Simulation summary

crystal & space group & functional & remark & result \\
\hline
cubic Cu$_{7}$Rh & Fm-3m & PET-OMat-S (machine-learned potential) & - & volume of the conventional unit cell 390.6 Å³; number of formula units Z 4 \\
monoclinic Cu$_{2}$ScYO$_{4}$ & C2/m & PBEsol & doubtful: it relaxed to a cell whose proportions differ from the given one's by over 8% & volume of the conventional unit cell 221.2 Å³; number of atoms in the cell 16 \\
orthorhombic Al$_{3}$Zr$_{3}$Y$_{2}$ & Amm2 & SevenNet-0 (machine-learned potential) & - & volume of the conventional unit cell 360.9 Å³; number of formula units Z 2 \\
Rb2RuCl5 & P4/mmm & r2SCAN+rVV10 & - & volume of the conventional unit cell (8 atoms) 231.3 Å³; volume per atom 28.91 Å³ \\
hexagonal bismuth telluride chloride & P6$_{3}$mc & r2SCANh & - & volume of the conventional unit cell 207.6 Å³; number of formula units Z 2; volume per atom 34.60 Å³ \\
hexagonal Co$_{6}$MgAs$_{4}$ & P-6m2 & PET-OMat-S (machine-learned potential) & - & volume of the conventional unit cell (11 atoms) 142.6 Å³ \\
ZnBeGe2N4 & Pc & r2SCAN & - & volume of the conventional unit cell (16 atoms) 163.8 Å³; volume per atom 10.24 Å³ \\
Mg3TiCoRh3 & #24 & r2SCAN & - & volume of the conventional unit cell (32 atoms) 455.6 Å³; volume per atom 14.24 Å³ \\
tetragonal CoMn$_{2}$Ge & P4/mmm & LDA & - & volume of the conventional unit cell 44.94 Å³; number of atoms in the cell 4 \\
tetragonal Co$_{5}$Ru$_{4}$ & I4/mmm & HSE06 & doubtful & volume of the conventional unit cell (18 atoms) 227.6 Å³ \\
antifluorite magnesium plumbide & - & r2SCAN-L & - & volume of the conventional unit cell 318.4 Å³; number of formula units Z 4 \\
tetragonal CrNa$_{4}$H$_{5}$ & P4/nmm & r2SCAN & - & volume of the conventional unit cell 277.6 Å³; number of atoms in the cell 20; volume per atom 13.88 Å³ \\
rhombohedral Bi$_{3}$LuSr$_{3}$ & R3c & r2SCAN+rVV10 & - & volume of the conventional unit cell (hexagonal axes, 42 atoms) 1438 Å³; volume per atom 34.25 Å³ \\
rhombohedral Al$_{2}$In$_{3}$N$_{3}$Sb$_{2}$ & R3m & HISS & - & volume of the conventional unit cell (hexagonal axes) 577.9 Å³; number of formula units Z 3 \\
monoclinic WBaN$_{3}$ & C2/m & r2SCAN & - & volume of the conventional unit cell 338.9 Å³; number of atoms in the cell 20 \\
triclinic YAsS$_{4}$ & P-1 & PET-OMAD-S+D3(BJ) (machine-learned potential) & - & volume of the conventional unit cell (Z = 2) 265.4 Å³ \\